{"formula": "Li2MnBr5", "sg": "Cm", "xc": "r²SCAN+U+rVV10", "mh* (2° from c*) [m_0]": 1.1, "hole eff. mass (2° from a) [m_0]": 3.6, "hole effective mass along [010] [m_0]": 3.7}
{"formula": "Ca2HfTaP4", "sg": "P2/m", "xc": "DFT-r2SCAN", "volume per atom [Å³/atom]": 20.0}
{"formula": "Ho5Au2Sb", "sg": "I4/mcm", "xc": "DFT-r2SCAN", "elastic stiffness constant C11 [GPa]": 106, "elastic stiffness constant C12 [GPa]": 56.0, "elastic stiffness constant C13 [GPa]": 58.6, "elastic stiffness constant C33 [GPa]": 95.5, "elastic stiffness constant C44 [GPa]": 43.8, "elastic stiffness constant C66 [GPa]": 20.1}
{"formula": "La4Ga3", "sg": "R-3", "xc": "DFT-r2SCAN", "abs. cross section per particle volume (small sphere in water, 400–700 nm) [μm²/μm³]": 16, "abs. cross section per particle volume (small sphere in water, 700–1350 nm) [μm²/μm³]": 4.5}
{"formula": "PHSF2", "sg": "P21/c", "xc": "r²SCAN+rVV10", "zz component of the S electric-field-gradient tensor in its principal axis system [×10²¹ V/m²]": 16.3, "sulfur electric field gradient (EFG) asymmetry parameter": 0.15, "magnitude of the S quadrupole coupling constant [MHz]": 27.3, "frequency of the uppermost S NQR line [MHz]": 13.7}
{"formula": "Ga2NSb", "sg": "Pmc21", "case": "P = 6 GPa", "xc": "DFT-r2SCAN", "lowest ω_opt(Γ) (< 0 if imaginary) [cm-1]": 29.95}
{"formula": "NbMnCo", "sg": "Imma", "xc": "DFT-r2SCAN", "largest sphere-integrated spin magnetic moment [μB]": 2.74, "splitting between spin-up and spin-down bands averaged over the top 1 eV of filled states [eV]": 0.153, "splitting between spin-up and spin-down bands averaged over the bottom 1 eV of empty states [eV]": 0.17, "max. current spin polarization P_max [%]": 11, "energy change from the most favourable altermagnetic order to the most favourable competing order [meV per magnetic atom]": 4.5}
{"formula": "FrMn2P6O18", "sg": "C2/m", "xc": "r²SCAN+U", "manganese 3d occupation number per atom": 5.0, "occupied Mn 3d band centre relative to EF [eV]": -3.39, "phosphorus 3p occupation number per atom": 1.0, "occupied P 3p band centre relative to EF [eV]": -7.03, "oxygen 2p occupation number per atom": 4.8, "occupied O 2p band centre relative to EF [eV]": -4.70}
{"formula": "CoVO3", "sg": "P-1", "xc": "r²SCAN+U and HSE06", "ν of the strongest IR band [cm-1]": 542, "IR intensity of the most intense mode [km/mol]": 1066, "combined IR intensity of all vibrational modes [km/mol]": 5533, "ωLO,max [cm-1]": 824}
{"formula": "Mn6FeZnN2", "sg": "P4/mmm", "xc": "DFT-r2SCAN", "bulk modulus K [GPa]": 124}
{"formula": "C8H8BrNO2", "sg": "P21", "case": "P = 2 GPa", "xc": "HSE06+D3(BJ)", "theoretical energy band gap [eV]": 3.31}
{"formula": "Rb2CrTiS4", "sg": "Fddd", "xc": "r²SCAN+rVV10", "NV (300 K) [cm^-3]": 3.6e+20, "energy separation to the next valence band of the same spin [eV]": 0.00, "energy distance to the opposite-spin VBM [eV]": 1.66}
{"formula": "Y2MgAu3Zn4", "sg": "P-4m2", "xc": "DFT-r2SCAN", "ε2 at 0.5 eV excluding the intraband (Drude) term": 83, "ε2 at 0.75 eV excluding the intraband (Drude) term": 42, "ε2 at 1 eV excluding the intraband (Drude) term": 29, "ε2 at 1.25 eV excluding the intraband (Drude) term": 18, "ε2 at 1.5 eV excluding the intraband (Drude) term": 12, "ε2 at 2 eV excluding the intraband (Drude) term": 8.8}
{"formula": "ReAlGe", "sg": "I4mm", "xc": "DFT-r2SCAN", "D_calc [g/cm3]": 11.14, "formation energy with respect to competing phases [meV atom⁻¹]": -22, "cohesive energy [eV atom⁻¹]": 5.22}
{"formula": "Ca2Au3Ga5", "sg": "Ibam", "xc": "DFT-r2SCAN", "NN Au–Ga separation [Å]": 2.50, "first-neighbor distance r(Ga–Ga) [Å]": 2.60, "NN Ca–Ga separation [Å]": 3.23}
{"formula": "Ni2TiGa", "sg": "P63/mmc", "xc": "DFT-r2SCAN", "remark": "metallic, and in good metals electrons carry most of the heat", "B/G ratio": 2.62, "longitudinal speed of sound [km/s]": 5.95, "shear sound velocity [km/s]": 2.99, "average acoustic velocity [km/s]": 3.36, "characteristic Debye temperature Θ [K]": 425, "minimum lattice thermal conductivity κ_min [W/(m·K)]": 1.2}
{"formula": "K2NiF4-type Ca2GeO4", "sg": "I4/mmm", "xc": "DFT-r2SCAN", "D_calc [g/cm3]": 4.42, "formation energy with respect to competing phases [meV atom⁻¹]": 99, "cohesive energy [eV atom⁻¹]": 5.48, "expt.": "density 4.42 g/cm³ (K2NiF4 type, 298 K, X-ray density, X-ray powder diffraction)"}
{"formula": "Cd6ZnS7", "sg": "R3m", "xc": "DFT-PBEsol", "remark": "without LO-TO splitting", "highest Γ-point phonon frequency [cm-1]": 322}
{"formula": "Y8Si5As", "sg": "I-4", "xc": "DFT-r2SCAN", "elastic stiffness constant C11 [GPa]": 153, "elastic stiffness constant C12 [GPa]": 36.8, "elastic stiffness constant C13 [GPa]": 33.8, "elastic stiffness constant C33 [GPa]": 149, "elastic stiffness constant C44 [GPa]": 36.4, "elastic stiffness constant C66 [GPa]": 38.5}
{"formula": "W2Fe6SiGe3", "sg": "I4mm", "case": "+1.2% (001) biaxial strain", "xc": "DFT-r2SCAN", "strain perpendicular to the (001) plane [%]": -1.032}
{"formula": "NaPN2", "sg": "Fd-3m", "xc": "PET-OMat-S (machine-learned potential)", "remark": "without LO-TO splitting", "highest Γ-point phonon frequency [cm-1]": 1325}
{"formula": "CdPSe2S", "sg": "C2/m", "xc": "r²SCAN+rVV10 shifted to the HSE06 gap", "theoretical excess of the optical onset over the energy gap [eV]": 0.82, "absorption threshold for vertical transitions at α = 10 μm⁻¹ [eV]": 3.50, "direct absorption coefficient at 589 nm [per μm]": 0.00, "limiting efficiency of a 0.5-micrometre-thick solar cell based on the direct absorption spectrum [%]": 3.0}
{"formula": "Cs2SnBrCl3I2", "sg": "Fmm2", "case": "+3% (100) biaxial strain", "xc": "DD-RSH-CAM", "theoretical Eg^dir [eV]": 3.432}
{"formula": "B3AsO6", "sg": "C2", "xc": "DFT-r2SCAN", "formation energy relative to the convex hull [meV atom⁻¹]": 8, "cohesive energy [eV atom⁻¹]": 6.06, "D_calc [g/cm3]": 3.14}
{"formula": "Zr5Ge4", "sg": "P41212", "xc": "DFT-r2SCAN", "g(EF) [per eV per atom]": 0.57}
{"formula": "Ni3Rh2Cu", "sg": "Fddd", "xc": "DFT-r2SCAN", "volume per atom [Å³/atom]": 11.9}
{"formula": "a-B73N27 (ρ = 2.450 g/cm³)", "xc": "r²SCAN+rVV10", "remark": "a learned potential made the glass", "harmonic vibrational heat capacity per unit mass at 100 K [J/g·K]": 0.147, "harmonic vibrational heat capacity per unit mass at 150 K [J/g·K]": 0.344, "harmonic vibrational heat capacity per unit mass at 200 K [J/g·K]": 0.567, "harmonic vibrational heat capacity per unit mass at 250 K [J/g·K]": 0.783, "harmonic vibrational heat capacity per unit mass at 300 K [J/g·K]": 0.978, "harmonic vibrational heat capacity per unit mass at 400 K [J/g·K]": 1.29}
{"formula": "KTi6S8", "sg": "P-3", "xc": "DFT-r2SCAN", "zz component of the K electric-field-gradient tensor in its principal axis system [×10²¹ V/m²]": 4.01, "potassium electric field gradient (EFG) asymmetry parameter": 0.00, "magnitude of the K quadrupole coupling constant [MHz]": 5.84, "frequency of the uppermost K NQR line [MHz]": 2.92, "zz component of the Ti electric-field-gradient tensor in its principal axis system [×10²¹ V/m²]": -2.40, "titanium electric field gradient (EFG) asymmetry parameter": 0.98}
{"formula": "Sr2MgSb2", "sg": "Cmc21", "xc": "r²SCAN+SOC", "volume per atom [Å³/atom]": 34.3}
{"formula": "Fr2NiBr5", "sg": "I4mm", "xc": "r²SCAN+U+rVV10", "formation energy relative to the convex hull [meV atom⁻¹]": 106, "D_calc [g/cm3]": 5.00, "ΔEf with SOC [eV atom⁻¹]": -1.188}
{"formula": "BaRh2BiSb", "sg": "P21/m", "xc": "DFT-r2SCAN", "ε2 at 3 eV excluding the intraband (Drude) term": 7.0, "ε2 at 5 eV excluding the intraband (Drude) term": 8.3}
{"formula": "Rb2MgSiO4", "sg": "I-42m", "xc": "mBJ", "remark": "doubtful", "mh* (harmonic average over directions) [m_0]": 6.768}